Computed values

Within RPBE harmonic vibrations, the Pt$_{3}$Sn overlayer on Re(0001) (+1.5% strain, 180 °C) is found to have a metal–adsorbate stretching frequency of CO adsorbed atop of 421 cm⁻¹.